With r2SCAN+rVV10, we obtain for orthorhombic zinc orthostannate (001) [spinel (100)] on orthorhombic SrN<sub>6</sub>(001) a shortest interatomic distance across the interface of 2.03 angstrom. With evGW0 from r2SCAN, we obtain for the magnesium tin telluride MgSn<sub>4</sub>Te<sub>5</sub> in #87 a lowest direct quasiparticle bandgap at the evGW₀ level of 0.94 eV. With r²SCAN, we obtain for intermetallic Hf<sub>3</sub>Co<sub>2</sub> in #71 an average QTAIM charge of Hf of 1.13 e and an average QTAIM charge of Co of -1.69 e. Calculations on TaSeAt in #216 with r2SCAN+rVV10 yield a zz component of the At electric-field-gradient tensor in its principal axis system of -37.7 ×10²¹ V/m² and a quadrupole asymmetry parameter for astatine of 0.07. With r2SCAN shifted to the HSE06 gap, we obtain for the silver cadmium oxide Ag<sub>2</sub>CdO<sub>4</sub> in #88 a calculated absorption edge offset above E<sub>g</sub> of 0.03 eV, a threshold energy for direct absorption of 10 per micrometer of 2.98 eV, a direct-transition absorption coefficient α(589 nm) of 0.00 per μm and a theoretical maximum power conversion efficiency of a 0.5 μm thick solar cell from direct absorption of 18.4 %. With r2SCAN with HSE06 band edges, we obtain for Cl replacing O in barium hafnium oxide Ba<sub>3</sub>Hf<sub>2</sub>O<sub>7</sub> in #139 (4e (0, 0, 0.31), under optimal growth conditions for forming this defect) a formation energy in the +1 charge state with the Fermi level at the valence band maximum of -2.37 eV and a formation energy in the 0 charge state with the Fermi level at the valence band maximum of 2.81 eV. With r²SCAN, we obtain for Li4FeN2 in P-1 a bulk modulus B of 50 GPa. With r2SCAN+rVV10, we obtain for Eu<sub>2</sub>AsI in #166 a real dielectric function ε<sub>1</sub>(633 nm) of 7.1 and an imaginary part of the relative permittivity at 633 nm of 2.8.